compound	space group	functional	remark	result
Cd5HgS4Te2	P3m1, #156	PET-OMat-S (machine-learned potential)	-	unit cell volume 353.7 Å³; number of atoms in the cell 12
Ni3MoAl2B4	Cm	SevenNet-l3i5 (machine-learned potential)	doubtful: it relaxed to a cell whose proportions differ from the given one's by over 8%	unit cell volume (Z = 2) 199.7 Å³; volume per atom 9.986 Å³
Hf2TiNi2Pd2As4	Pm	r2SCAN meta-GGA	-	unit cell volume (Z = 1) 180.5 Å³
AuZn4Al5	Cm	DFT (PBEsol)	-	unit cell volume (Z = 2) 338.9 Å³; volume per atom 16.94 Å³
LaInN2	P4/mmm, #123	r²SCAN+rVV10	-	unit cell volume (4 atoms) 63.55 Å³
LaMnSi2	Cmcm, #63	revTPSS	-	unit cell volume (16 atoms) 289.6 Å³
HfRhPt	P63/mmc, #194	vdW-DF-cx	-	unit cell volume 96.27 Å³; number of atoms in the cell 6
NaSnSbTe3	P3m1, #156	r²SCAN+rVV10	-	unit cell volume (Z = 1) 188.9 Å³
LiSH	P4/nmm, #129	vdW-DF-cx	-	unit cell volume (6 atoms) 99.90 Å³
Ba6MgPbO2	Fm-3m, #225	r2SCAN meta-GGA	-	unit cell volume (Z = 4) 1357 Å³; volume per atom 33.92 Å³
Mg5CuAu4	P4/mmm, #123	r2SCAN meta-GGA	-	unit cell volume (Z = 1) 170.6 Å³
monoclinic K3YF6	-	DFT (PBE)	-	unit cell volume 390.0 Å³; number of formula units Z 2